First-principles data

Compound, Symmetry, System, Theory, Result
CaLaPtZn, Amm2, -, PBEsol + spin-orbit coupling, ħω_p 3.0 eV; rms electron speed at EF 0.36 ×10⁶ m/s; logarithmic average phonon frequency ω_log 8.4 meV; coupling-weighted RMS phonon energy 11 meV; λ⟨(ħω)²⟩ 75 meV²; phonon energy at 50% of the integrated e-ph coupling strength λ 8.2 meV
CaAu8Bi3, R3m, -, r2SCAN, unscreened Drude plasma energy 2.51 eV; lowest principal unscreened plasma frequency 2.44 eV; first (lowest) plasmon energy 11.29 eV; plasmonic quality factor −ε1/ε2 at 633 nm 0.07; absorptance averaged over the solar spectrum in the opaque limit 40 %; luminous transmittance of a 10 nm thick film 17 %
C17H16AgClN2, P-1, -, r²SCAN+rVV10, average electron effective mass 1.80 mₑ
NaTbSe2, R-3m, at 600 K, r²SCAN+rVV10, v_median of heat carriers along the axis of largest κ 1.4 km s⁻¹; median relaxation time τ of the heat carriers in the direction of maximum thermal conductivity 5.3 ps
Co2MnSn, Fm-3m, -, r2SCAN, tin 5p occupation number per atom 3.2; occupied Sn 5p band center relative to the Fermi level -4.08 eV
CuZrTiO5, P212121, -, r2SCAN, axial strain εa (%) at a volume strain of 1% 0.22; relative change in lattice constant b (%) for a volume expansion of 1% 0.31; per cent change in c-axis length for a unit-cell volume change of 1 per cent 0.48
RbMgSb, P4/nmm, -, PBEsol, average electron effective mass 0.28 mₑ
InNb4Te4Se4, R3m, -, r²SCAN+rVV10, ΔEf -0.76 eV atom⁻¹